orthorhombic Ti5Ir6Ga in Immm, #71 was studied in DFT-r2SCAN, where its V/N equals 14.7 A^3/atom. tetragonal CsTl2MnCl5 in I4/mcm, #140 was studied in r2SCAN+U+rVV10 shifted to the HSE06 gap, where its ordinary refractive index at 589 nm equals 1.97 and its c-axis refractive index at 589 nm equals 1.94.